Task: estimate the r²SCAN result for Pd3Sb in Pmmn.
Answer: volume of the conventional unit cell (Z = 2) 129.8 Å³

Task: estimate the MACE-MPA-0 (machine-learned potential) result for BiAgLaSb in P4/nmm, No. 129.
Answer: volume of the conventional unit cell (Z = 2) 223.3 Å³

Q: What does r²SCAN give for NpLi7Se6 in R3, No. 146?
A: The volume of the conventional unit cell (hexagonal axes, 42 atoms) is 899.2 Å³.

Task: estimate the r2SCAN+U result for Co2OF3 in Imma, No. 74.
Answer: volume of the conventional unit cell 265.4 Å³ and number of formula units Z 4

Task: estimate the r²SCAN result for Be6Cu3Co5 in P4/mmm, No. 123.
Answer: volume of the conventional unit cell (Z = 1) 128.7 Å³

Q: What does r²SCAN give for Pb3C2Ge in I-4m2, No. 119?
A: The volume of the conventional unit cell (Z = 2) is 274.2 Å³.

Task: estimate the r2SCAN+U result for PtAu2CrO6 in Cccm.
Answer: volume of the conventional unit cell (40 atoms) 466.0 Å³ and volume per atom 11.65 Å³

Q: What does HSE06 give for Al2CuNi in R3m, No. 160?
A: The volume of the conventional unit cell (hexagonal axes) is 160.3 Å³ and the number of formula units Z is 3.

Task: estimate the r2SCAN+U result for Ta3VO8 in Cm.
Answer: volume of the conventional unit cell 317.5 Å³ and number of formula units Z 2

Q: What does PET-OMat-S (machine-learned potential) give for PdRh2Ti in P4/mmm, No. 123?
A: The volume of the conventional unit cell is 57.94 Å³ and the number of formula units Z is 1.

Task: estimate the PBEsol result for Al4Cd3MgAc2 in P-4m2, No. 115.
Answer: volume of the conventional unit cell 236.9 Å³, number of formula units Z 1 and volume per atom 23.69 Å³

Q: What does HSE06 give for W4CuLa2RbO16 in P1, No. 1?
A: The volume of the conventional unit cell is 348.2 Å³ and the number of formula units Z is 1.